Computed values

Task: estimate the PBEsol+DMFT result for infinite-layer LaNiO2 (under uniaxial strain of +0.8% in the [001] direction).
Answer: largest lasting moment of a d shell in the paramagnet 0.785 μB and largest instantaneous moment of a d shell 1.083 μB

Q: What does PBEsol give for monoclinic BaTeBr6 (space group C2/m)?
A: The mean electron effective mass is 0.27 electron masses.

Q: What does r²SCAN give for ZrTi2AgN (space group P4/mmm)?
A: The lowest optical phonon at the zone centre (negative if imaginary) is 119.8 cm⁻¹.

Q: What does r²SCAN give for KBi2CuS4 (space group Cmc21) (remark: without LO-TO splitting)?
A: The highest zone-center phonon frequency is 275 cm⁻¹.